When Hf10ZrTiSn4Ge2 [Imm2, No. 44] is calculated with SevenNet-0 (machine-learned potential), the unit cell volume is 765.3 Å³ and the number of atoms in the cell is 36.
We ran PET-OMAD-S (machine-learned potential) on Mg5Se3STe [Cm, No. 8] and found that its cell volume is 415.6 Å³ and its number of formula units Z is 2.
We ran r2SCAN+U+rVV10 on Tl2HgMnCl6 [C2/m] and found that its volume of the unit cell (Z = 2) is 523.2 Å³ and its volume per atom is 26.16 Å³.
We ran PET-OMat-S (machine-learned potential) on tetragonal scheelite BiVO4 [I41/a] and found that its volume of the conventional unit cell is 315.7 Å³, its number of atoms in the cell is 24 and its volume per atom is 13.15 Å³.
When MoNb2CN2 [P-6m2] is calculated with r2SCAN meta-GGA, the unit cell volume (6 atoms) is 64.79 Å³ and the volume per atom is 10.80 Å³.
We ran r2SCAN meta-GGA on W5RuIr4 [P4/mmm, No. 123] and found that its cell volume V is 148.6 Å³ and its number of formula units Z is 1.
We ran r2SCAN meta-GGA on ScTi5N4 [C2/m, No. 12] and found that its cell volume (Z = 2) is 233.2 Å³.
We ran r2SCAN meta-GGA on Mg3CrHf2N6 [C2/m, No. 12] and found that its unit-cell volume is 254.2 Å³ and its number of formula units Z is 2.
We ran r2SCAN meta-GGA on RuAsS [P2_1, No. 4] and found that its volume of the unit cell is 195.5 Å³ and its number of atoms in the cell is 12.
When LiScHf2N4 [I-4m2, No. 119] is calculated with DFT (PBEsol), the cell volume V is 175.8 Å³ and the number of formula units Z is 2.
When CaPbO2S [P4mm] is calculated with rMS-RPBEl, the conventional cell volume is 97.96 Å³ and the number of formula units Z is 1.
We ran r2SCAN meta-GGA on ordered Zr0.5Ti0.5O2 [I-4m2, No. 119] and found that its unit-cell volume is 154.9 Å³ and its number of atoms in the cell is 12.
When Pb4SnSe5 [R-3m, No. 166] is calculated with GFN1-xTB (tight binding), the conventional cell volume (hexagonal axes) is 755.9 Å³ and the number of formula units Z is 3.
We ran DFT (PBE) on Mn6AlGaC2 [P4/mmm] and found that its conventional cell volume (10 atoms) is 110.2 Å³.
When Cs2PdCl4 [P4/mmm] is calculated with DFT (PBEsol), the cell volume (7 atoms) is 251.6 Å³.
We ran DFT (PBEsol) on SiO2 [R32, No. 155] and found that its cell volume (hexagonal axes, 27 atoms) is 435.2 Å³ and its volume per atom is 16.12 Å³.
We ran r2SCAN meta-GGA on TiO2(B) and found that its unit cell volume (24 atoms) is 286.8 Å³.
When Mg3ZnS2Se2 [Fmm2] is calculated with PET-OMat-S+D3(BJ) (machine-learned potential), the conventional cell volume is 743.6 Å³ and the number of formula units Z is 4.
When LaPt2Al3 [P6/mmm, No. 191] is calculated with DFT-LDA, the unit cell volume is 107.1 Å³ and the number of formula units Z is 1.
When Sr3MoO6 [P1] is calculated with r2SCAN meta-GGA, the volume of the unit cell is 853.2 Å³ and the number of formula units Z is 6.
When BiSbSe3 [R3m, No. 160] is calculated with SevenNet-l3i5+D3(BJ) (machine-learned potential), the cell volume V (hexagonal axes) is 405.2 Å³ and the number of atoms in the cell is 15.
We ran r2SCAN meta-GGA on RbZnSF [P6_3mc, No. 186] and found that its volume of the conventional unit cell is 175.6 Å³, its number of atoms in the cell is 8 and its volume per atom is 21.95 Å³.
When zinc blende LiI is calculated with PET-OMAD-S (machine-learned potential), the volume of the conventional unit cell (Z = 4) is 253.3 Å³.
We ran r2SCAN+rVV10 on Sc2ClF5 [Amm2, No. 38] and found that its cell volume (Z = 4) is 634.2 Å³ and its volume per atom is 19.82 Å³.